DFT results

CuIrHf(121) (Imma)
functional: r²SCAN
surface energy: 2.22 J/m²

Fr2KInF6 (Fm-3m)
functional: r²SCAN shifted to the HSE06 gap+SOC
refractive index at long wavelengths: 1.53
electronic permittivity: 2.33
refractive index at 589 nm: 1.54
Abbe number: 80
onset of direct absorption at 1 per μm: 7.52 eV
theoretical onset above band gap: 0.11 eV

In3Cu2Ca3 (C2/m)
functional: r²SCAN
states at the Fermi level per eV per atom of its element (Ca 3d): 0.37
states at the Fermi level per eV per atom of its element (Cu 3d): 0.11
states at the Fermi level per eV per atom of its element (In 5s): 0.049
states at the Fermi level per eV per atom of its element (In 5p): 0.67

beta-zirconium monosilicide (Cmcm), -1% strain applied along the [001] axis
functional: HISS
density of states within about 0.2 eV of the Fermi level: 0.214 states/eV per atom
mean Fermi velocity: 5.838 10⁵ m/s
energy relative to the unstrained cell: 1.093 meV/atom
uniaxial stress, positive in tension: -2.076 GPa

PbS(100) deposited on Ba5Ta4O15(0001)
functional: r²SCAN+rVV10 with HSE06 band edges
valence offset (film less substrate): 2.84 eV

LiTlHPO3 (C2), electrons
functional: HSE06+SOC
Seebeck coefficient at 300 K (doping 1e+18 per cm³): -684 μV/K
Seebeck coefficient at 300 K (doping 1e+19 per cm³): -486 μV/K
Seebeck coefficient at 300 K (doping 1e+20 per cm³): -290 μV/K
Seebeck coefficient at 300 K (doping 1e+21 per cm³): -113 μV/K

Mg2AsN3 (Cmc21)
functional: r²SCAN
highest mode slope: 5.8 cm-1/GPa
highest mode Gruneisen parameter: 0.97
least Gruneisen parameter of modes from 50 cm-1: 0.31
bulk modulus: 140 GPa

CF-type monocalcium aluminate
functional: r²SCAN+rVV10
shear modulus: 141 GPa
Young's modulus: 344 GPa

hexagonal dysprosium oxide, zirconium replacing dysprosium, growth conditions most conducive to defect formation
functional: r²SCAN with HSE06 band edges
formation energy with Fermi level at valence band top (charge +1): -3.54 eV
formation energy with Fermi level at valence band top (charge -1): 6.68 eV

Re3N (P-6m2)
functional: r²SCAN
interband ε2 (3 eV): 20
interband ε2 (5 eV): 22

ZnYRbSe3 (Cmcm)
functional: r²SCAN+rVV10 shifted to the HSE06 gap
refractive index at long wavelengths: 2.29
electronic permittivity: 5.26
refractive index at 589 nm: 2.42
birefringence at long wavelengths: 0.119
birefringence at 589 nm: 0.151
Abbe number: 13

TlMnC2O6 (P-1)
functional: r²SCAN+U
formation energy: -1.58 eV per atom

Ga3Pd2Ba (Cmcm)
functional: r²SCAN
interband ε2 (3 eV): 11
interband ε2 (5 eV): 6.5

ScAuBa2O6 (Fm-3m), 600 K
functional: r²SCAN
frequency below which heat is carried (50%): 73 cm-1
frequency below which heat is carried (90%): 177 cm-1

CdNdCsTe3 (Cmcm), 300 K
functional: r²SCAN+rVV10
cubic forces at classical thermal displacements percent of harmonic: 23
four phonon percent of heat carrying phonons scattering: 13
tunnelling percent of conductivity: 8

ordered Mg0.25Zn0.75Te0.25Se0.75 (Pm)
functional: PET-MAD-S 1.6 (machine-learned potential)
formation energy: -0.92 eV per atom

NiAs-type magnesium telluride (P6_3/mmc), (0001) in-plane biaxial strain of +1.5%
functional: GGA-PBEsol
hole mass (harmonic mean over directions): 0.270 m_e
energy relative to the unstrained cell: 3.564 meV/atom
mean in-plane stress, positive in tension: 1.461 GPa

SnMg2Ca8 (Immm)
functional: r²SCAN
electrons per atom (filled shells, Sn 5s): 1.8
band centre from the Fermi level (filled shells, Sn 5s): -7.17 eV
electrons per atom (filled shells, Sn 5p): 4.5
band centre from the Fermi level (filled shells, Sn 5p): -1.78 eV

Ru4SmB4 (I4_1/acd)
functional: r²SCAN
interband ε2 (3 eV): 17
interband ε2 (5 eV): 8.6

V2Ta2TiB6 (Cmmm)
functional: r²SCAN
plasma frequency: 3.49 eV
rms Fermi velocity: 4.72 ×10⁵ m/s
resistivity times mean free path: 20.3 ×10⁻¹⁶ Ω m²
lowest plasma frequency: 3.24 eV
highest plasma frequency: 3.69 eV
resistivity times mean free path along best axis: 17.5 ×10⁻¹⁶ Ω m²

zinc-blende cadmium telluride, gallium–phosphorus defect pair (Ga_Cd–P_Te)
functional: HSE
net spin moment (charge 0): 0 μB

RuNi5 (Cmmm)
functional: r²SCAN
states at the Fermi level: 0.83 per eV per atom

BaFe(AsO4)2 (C2)
functional: r²SCAN+U
other spins edge below the valence band top: 0.03 eV
other spins edge above the conduction band bottom: 3.27 eV

LiBiPd2O4 (P4/nmm)
functional: HSE06+SOC
undoped Seebeck coefficient with scattering by density of states (900 K): -464 μV/K

TaBa2O3N (Cmcm), electrons
functional: HSE06+SOC
Seebeck coefficient at 600 K (doping 1e+18 per cm³): -538 μV/K
Seebeck coefficient at 600 K (doping 1e+19 per cm³): -340 μV/K
Seebeck coefficient at 600 K (doping 1e+20 per cm³): -145 μV/K

Al2CuAgO4 (P-6m2), aluminum antisite on the copper site
functional: r²SCAN with HSE06 band edges
remark: further charges may be stable
zero phonon line (electron capture at charge +2): 1.26 eV
relaxation energy (electron capture at charge +2): 0.28 eV
mean phonon energy (electron capture at charge +2): 79 meV
lower bound on the Huang Rhys factor (electron capture at charge +2): 3.6
classical barrier to nonradiative capture (electron capture at charge +2): 0.84 eV
emission peak if radiative (electron capture at charge +2): 0.97 eV

ordered Y3GeTe1.5Se0.5 (C2/m)
functional: r²SCAN+rVV10
resistivity times mean free path along worst axis: 33.8 ×10⁻¹⁶ Ω m²

VAl2Li3O6 (C2/m)
functional: r²SCAN+U
electron density of states mass: 11 m_e
effective density of conduction states at 300 K: 9.3e+20 per cm³
distance to the next conduction band of its spin: 1.10 eV
hole mass: 5.8 m_e
hole density of states mass: 7.1 m_e
effective density of valence states at 300 K: 4.7e+20 per cm³

MnPb2SrCl8 (P2/m)
functional: r²SCAN+U+rVV10
field gradient Vzz (Sr): 4.47 ×10²¹ V/m²
field gradient's asymmetry (Sr): 0.49
quadrupole coupling size (Sr): 32.9 MHz
highest NQR line (Sr): 5.38 MHz
field gradient Vzz (Pb): 3.36 ×10²¹ V/m²
field gradient's asymmetry (Pb): 0.69

RbCoTiSe3 (P21/m)
functional: r²SCAN
largest spin moment within a sphere: 1.85 μB

Zn4Y3Si4 (Immm)
functional: r²SCAN
formation energy: -0.60 eV per atom

Fe2Sr3N4 (Pnna)
functional: r²SCAN shifted to the HSE06 gap
theoretical onset above band gap: 0.12 eV
onset of direct absorption at 10 per μm: 2.56 eV
direct absorption at 589 nm: 0.00 per μm
efficiency of an ideal solar cell 0.5 μm thick by direct absorption: 13.8 %